Simulation summary

formula	system	method	remark	result
rhombohedral LaAlO$_{3}$	neutral v$_{O}$, q = 0	HSE06	this method missed its lab check	formation energy (against half a free O2 molecule) 6.48 eV
glassy Hf$_{33.33}$O$_{66.67}$ (at.%)	Zr$_{Hf}$, mean of the sampled sites, ε$_{F}$ = ε$_{VBM}$, elemental reference states ω-Zr and hcp Hf	r2SCAN	the same calculation in HSE06 failed its lab check; a learned potential made the glass	formation energy (charge +1) -0.10 eV; formation energy (charge 0) 0.16 eV; formation energy (charge -1) 4.30 eV
glassy Si$_{33.33}$O$_{66.67}$ (at.%)	Mn$_{Si}$, mean of the sampled sites, E$_{F}$ = E$_{v}$, relative to elemental Si and δ-Mn	r2SCAN	the same calculation in HSE06 failed its lab check; a learned potential made the glass	formation energy (charge +1) 3.88 eV; formation energy (charge 0) 4.85 eV; formation energy (charge -1) 7.91 eV; formation energy (charge -2) 13.32 eV
glassy Y$_{40}$O$_{60}$ (at.%)	N$_{i}$, mean across sites, Fermi energy at the valence band edge, with molecular N$_{2}$ as the reference state	HSE06	this method failed its lab check; a learned potential made the glass	formation energy (charge +1) 1.26 eV; formation energy (charge 0) 3.24 eV; formation energy (charge -1) 5.64 eV; formation energy (charge -2) 9.12 eV; formation energy (charge -3) 11.80 eV